r2SCAN with HSE06 band edges gives F substituting for O in LiNbO3-type MgTiO3 (#161) (under the most favorable growth conditions for the defect) (remark: further charges may be stable) an energy of formation for net charge +1 with the electron chemical potential at the VBM of -3.47 eV and an energy of formation for net charge 0 with the electron chemical potential at the VBM of 0.65 eV.
r2SCAN with hybrid band edges predicts that amorphous Si0.6Sn0.4O2 on GaN (remark: a learned potential made the glass) has a valence band offset (VBO, barrier for holes from the semiconductor into the insulator) of 2.738 eV.
vdW-DF3-opt2 gives C3H20N4O10 (#42) (pressurized to 4 GPa) an electron effective mass m* of 0.68 m₀.
PBEsol predicts that a sheet of H2CoO2 (spins parallel) has a theoretical bandgap of 0.0 eV.
r2SCAN+rVV10 gives non-crystalline Hf0.67Ti0.25Ta0.08O2.04 (remark: a learned potential made the glass) a mean Born effective charge of hafnium of 5.17 e, a mean Born effective charge of oxygen of -2.52 e, a mean Born effective charge of tantalum of 5.69 e and a mean Born effective charge of titanium of 4.87 e.
DFT (r2SCAN) predicts that 2H-CuFeO2 (#194) (start: r²SCAN) has a r²SCAN bandgap before the G₀W₀ correction of 0.65 eV.
r2SCAN+U gives cubic perovskite RbVF3 an E_hull of 0.0 meV per atom and a theoretical density of 4.37 g/cc.
r²SCAN gives MnSiP5 (#12) a theoretical density of 3.74 g/cc, a formation energy ΔEcp relative to the most competing phases of 35 meV per atom and a cohesive energy of 3.81 eV atom⁻¹.
r²SCAN gives Ru2GaAl (Fm-3m) a mean Ru Bader volume of 18.8 Å3, a mean Ga Bader volume of 10.8 Å3 and a mean Al Bader volume of 5.0 Å3.
r²SCAN predicts that Ta2VSi6 (#21) has an ε2^inter(3 eV) of 21 and an ε2^inter(5 eV) of 23.
r²SCAN gives Zn3BeSe4 (R3m) an E_form of -0.8 eV atom⁻¹.
r2SCAN+rVV10 with HSE06 band edges predicts that Sb on Se's site in CsSnSe3 (P-1) (site 2i at 0.19 0.62 0.61) has a number of unpaired spins in charge state +1 of 0.00, a number of unpaired spins in charge state 0 of 1 and a number of unpaired spins in charge state -1 of 0.00.
r²SCAN gives a neutral Si vacancy in CdSiP2 (I-42d) (Si-rich) (remark: ends as P on Si's site beside a vacancy of P) a change in total magnetic moment of 0.0 μ_B.
r²SCAN gives Pd3Pt4Cu (#12) a modulus of rigidity of 63.7 GPa, a modulus of elasticity in tension of 175 GPa, a Poisson's ratio of 0.37, a theoretical density of 16.4 g/cc, a bulk modulus (K) of 226 GPa and a universal anisotropy of 0.92.
r²SCAN predicts that Ag2InGaS4 (I-4) (at 300 K) has a cubic anharmonicity of the forces at classical thermal amplitudes as a percentage of the harmonic term of 22, a 100 × τ_4ph⁻¹/τ_total⁻¹ for heat-carrying modes of 35 and a tunnelling contribution as a percentage of thermal conductivity of 13.
r²SCAN gives ScInAlN3 (P3m1) (-0.75% uniaxial strain along [1-100]) (remark: without LO-TO splitting) an ω_max(Γ) of 687 1/cm.
r²SCAN gives MnFe3 (#223) a μ_0M_s of 1.14 T and a P(EF) of -45 %.
r2SCAN+rVV10 gives the cubic FeRh (100)/rhombohedral Sr2NI (11-20) interface (remark: this method failed a lab check: work of separation) a work of interfacial separation of 1.26 J/m2.
r2SCAN+rVV10 and r2SCAN predicts that BaAg2SnSe2S2 (#5) has a wavenumber of the most intense infrared band of 227 1/cm, a highest infrared intensity among the vibrational modes of 374 km/mol, a total integrated IR intensity of 1597 km/mol and a highest polar LO phonon frequency of 365 1/cm.
r2SCAN+U predicts that CoMnCrO4 (#91) has an ab-plane hole mass of 9.4 m₀ and a hole mass parallel to the c-axis of 3.2 m₀.
r²SCAN gives Fe5Ga3 (#139) a theoretical density of 7.98 g/cc, a formation energy ΔEcp relative to the most competing phases of 89 meV per atom, a cohesive energy of 4.01 eV atom⁻¹ and a DOS at EF of 0.46 per eV per atom.
HSE06 + SOC predicts that SrYCuTeS2 (Cmcm) has an intrinsic S at 900 K of 109 uV/K.
r²SCAN predicts that LaPO4 (#63) has an E_hull of 25 meV per atom, a cohesive energy of 6.39 eV atom⁻¹ and a theoretical density of 4.62 g/cc. When LaPO4 (monazite, P21/c) is measured, the density is 5.08 g/cm³ (calculated from cell).
r2SCAN+rVV10 gives NbTeSe (#156) a wavelength at the reflectance minimum of 520 nm and a R_min at the reflectivity dip of 32 %.